Simulation summary

According to DFT-r2SCAN, Ti5MoCuGe in Pmm2 (remark: the magnetic order is undecided) has a maximum atomic magnetic moment μ$_{max}$ of 0.17 Bohr magnetons, a saturation magnetisation μ_0M_s of 0.00 T, an absolute spin polarisation at the Fermi level of 0.0 % and an energy change from FM to the most stable non-FM ordering of -1 meV per magnetic atom.
According to DFT-r2SCAN, rhombohedral CaMnAsH in R$\bar{3}$m has a cell volume per atom of 18.8 Å^3/atom.